DFT results

Formula & Symmetry & System & Functional & Remark & Result \\
\hline
orthorhombic CsF$_3$MoO$_2$ & Imma & - & DFT-r2SCAN & has imaginary modes; without LO-TO splitting & highest-frequency Γ mode without LO–TO splitting 1010 1/cm \\
Fe5Pt4Ni & P4/mmm & +0.75% uniaxial strain along [001] & DFT-HSE06 & - & density of states within about 0.2 eV of the Fermi energy 0.358 states/eV per atom; spin polarisation near the Fermi level -41.86 %; maximum spin magnetic moment on a single atom 3.530 Bohr magnetons; σ (uniaxial, tension positive) 1.450 GPa \\
Nb5Ni & Cmmm & - & DFT-r2SCAN & - & G 53.2 GPa; elastic modulus 145 GPa; transverse contraction ratio 0.37; theoretical density 8.64 g/cm^3; bulk modulus −V(∂P/∂V) 182 GPa; A^U 0.31 \\
hexagonal Ti (10$\bar{1}$0)/orthorhombic InSbS$_3$ (001) & - & - & r²SCAN+rVV10 with HSE06 band edges & this method failed a lab check: a barrier's change between two metals on one substrate & electron injection barrier 0.181 eV; hole injection barrier 1.97 eV \\
PdAs2 & Pnnm & - & DFT-r2SCAN & - & ⟨ε$_2$^inter⟩ (800–2500 nm) 27 \\
monoclinic Bi$_3$InSTe$_5$ & Cm & - & DD-r²SCANH & - & calculated lowest direct band-gap energy E$_{dir}$ 1.492 eV \\
orthorhombic Ce$_2$GaLiS$_5$ & Cmc2$_1$ & - & DFT-r2SCAN & - & effective valence band density of states (300 K) 1.1e+21 per cm³; energy offset ΔE to the next same-spin valence band 0.00 eV; magnitude of the VBM offset between spin channels 1.16 eV \\
monoclinic CrMnS$_4$V & Cm & - & DFT-r2SCAN & - & ratio of bulk modulus to shear modulus 1.56; longitudinal acoustic velocity 5.94 km/s; shear sound velocity 3.49 km/s; Debye velocity 3.87 km/s; Debye characteristic temperature 448 K; minimal lattice thermal conductivity (k$_{min}$) 1.1 W m⁻¹ K⁻¹ \\
MgHgSe2 & P21/m & - & DFT-PBEsol & - & lowest optical phonon frequency at Γ (imaginary shown as negative) 17.91 1/cm; average κ$_L$ at 300 K 1.419 W m⁻¹ K⁻¹; κ$_l$,avg (300 K, no isotope scattering) 1.429 W m⁻¹ K⁻¹ \\
tetragonal Ag$_3$In$_4$SnSr$_2$ & P$\bar{4}$m2 & - & DFT-r2SCAN & metallic, and in good metals electrons carry most of the heat & longitudinal acoustic velocity 3.24 km/s; shear sound velocity 1.50 km/s; Debye velocity 1.69 km/s; Debye characteristic temperature 170 K; minimal lattice thermal conductivity (k$_{min}$) 0.40 W m⁻¹ K⁻¹ \\
tetragonal HLaLiP & P4/nmm & - & r²SCAN shifted to the HSE06 gap & - & refractive index n (λ → ∞) 3.18; ε$_∞$ 10.1; real refractive index (589 nm) 4.14; birefringence in the long-wavelength limit 0.009; birefringence at 589 nm 0.800; direct-transition absorption onset at α = 1 × 10⁴ cm⁻¹ 1.17 eV \\
rhombohedral Ge$_4$SeSnTe$_4$ & R3m & - & r²SCAN+rVV10 and r²SCAN & - & electron Fröhlich coupling constant 0.257; electron polaron binding energy 4.8 meV; Fröhlich electron-phonon coupling parameter for holes 0.203; hole polaron stabilization energy 3.8 meV; polaron effective mass m$_p$* (holes) 0.17 mₑ; average ħω_LO 19 meV \\
tetragonal MgNa$_2$S$_4$Sn & I$\bar{4}$ & - & DFT-HSE06 & doubtful: it relaxed to a cell whose proportions differ from the given one's by over 8% & calculated energy band gap 3.57 eV \\
orthorhombic HfIn$_6$Ti$_5$ & Immm & - & DFT-r2SCAN & - & density of states at the Fermi level 0.43 per eV per atom \\
rhombohedral Bi$_2$Se$_2$Te & R3m & - & PBEsol+D3(BJ) & - & energy per atom referenced to the R$\bar{3}$m structure -39.12 meV/atom \\
tetragonal Pt$_3$V$_2$Zn & P4/mmm & - & DFT-r2SCAN & - & G 110 GPa; elastic modulus 280 GPa; transverse contraction ratio 0.27; theoretical density 14.5 g/cm^3; bulk modulus −V(∂P/∂V) 205 GPa; A^U 0.56 \\
monoclinic CaSn$_2$SrTe$_4$ & P2/m & p-type carriers & HSE06 + spin-orbit coupling & - & maximum PF/τ at 300 K with a Seebeck coefficient of at least 100 μV/K in magnitude 2.0 ×10¹⁰ W/(m K² s); maximum PF/τ at 600 K with a Seebeck coefficient of at least 100 μV/K in magnitude 12 ×10¹⁰ W/(m K² s) \\
orthorhombic Al$_8$CaRh$_2$ & Pbam & - & DFT-r2SCAN & - & Ca-3d N(E$_F$) per eV per Ca atom 0.14; Rh-4d N(E$_F$) per eV per Rh atom 0.12; Al-3p N(E$_F$) per eV per Al atom 0.12 \\
tetragonal Hf$_4$Rh$_3$Ru & I4/mmm & - & DFT-r2SCAN & - & EFG tensor eigenvalue V$_{zz}$ for Hf 5.15 ×10²¹ V/m²; asymmetry parameter of the electric field gradient at Hf 0.13; Hf quadrupolar coupling constant C$_Q$ (absolute value) 420 MHz; highest nuclear quadrupole resonance frequency of hafnium 89.8 MHz; EFG tensor eigenvalue V$_{zz}$ for Ru -0.09 ×10²¹ V/m²; asymmetry parameter of the electric field gradient at Ru 0.00 \\
monoclinic LaO$_8$Rb$_3$V$_2$ & P2$_1$/m & - & DFT-r2SCAN & - & hull distance 0.0 meV/atom; cohesive energy 5.53 eV/atom; theoretical density 4.31 g/cm^3 \\
monoclinic ordered Sc$_{0.5}$Ga$_{0.5}$N & Cm & - & MS1 & - & average volume per atom 12.6 Å³/atom \\
trigonal CuLaMgP$_2$ & P3m1 & point defect Sb$_\text{Mg}$, 1 in 6 & DFT-PBEsol & doubtful & total spin moment per cell 0.394 Bohr magnetons; maximum spin magnetic moment on a single atom 0.024 Bohr magnetons \\
tetragonal Ga$_2$HfMo$_2$ (1 0 1) surface & P4/mbm & 10.6 Å film & optB88-vdW & - & E$_{vac}$ − E$_F$ 3.67 eV \\
Fm-3m PbSe(100) on P213 FeSi(100) & - & - & r²SCAN+rVV10 & - & work of separation W$_{sep}$ 1.61 J/m^2; minimum distance across the interface d$_{min}$ 2.38 angstrom; interfacial dipole shift -0.30 eV \\
Sr0.5Pb0.5TiO3/NaTaO3 on KTaO3(001) & - & - & a dielectric-dependent hybrid + spin-orbit coupling & this method failed a lab check: barrier for electrons & ΔE$_c$ (NaTaO$_3$ relative to Sr$_{0.5}$Pb$_{0.5}$TiO$_3$) 0.371 eV \\
orthorhombic AsAuNa$_2$ & Cmcm & - & DFT-r2SCAN & - & ratio of bulk modulus to shear modulus 1.90; longitudinal acoustic velocity 3.12 km/s; shear sound velocity 1.74 km/s; Debye velocity 1.93 km/s; Debye characteristic temperature 204 K; minimal lattice thermal conductivity (k$_{min}$) 0.46 W m⁻¹ K⁻¹ \\
GeSe monolayer contacted by Pd (100) & - & - & r²SCAN+rVV10 & the sheet didn't stay whole & rigid work of separation 3.083 J/m^2; contact work function 5.175 eV; shift of the vacuum level caused by the 2D overlayer -0.971 eV \\
Tb₂PdO₄ & No. 14 & - & DFT-HSE06 & 4f levels left out & calculated energy band gap 1.83 eV \\
orthorhombic Ge$_2$InPt$_2$RhY$_3$ & Amm2 & - & DFT-r2SCAN & - & calculated energy gap including spin-orbit interaction 0.00 eV \\
rhombohedral BrOPa & R$\bar{3}$m & - & r²SCAN+rVV10 & - & Pa 6d electron count per atom (filled states) 1.8; barycentre of the filled part of the Pa 6d band referenced to the valence band edge E$_v$ -5.00 eV; Pa 5f electron count per atom (filled states) 1.8; barycentre of the filled part of the Pa 5f band referenced to the valence band edge E$_v$ -1.44 eV; O 2p electron count per atom (filled states) 4.5; barycentre of the filled part of the O 2p band referenced to the valence band edge E$_v$ -6.53 eV \\
Mo11Si5 & I422 & - & DFT-r2SCAN & - & net magnetization 0.00 μB/atom \\
C20H16N4O16Pr2 & P-1 & - & r²SCAN+rVV10 & 4f levels left out & hull distance 137 meV/atom; theoretical density 2.45 g/cm^3 \\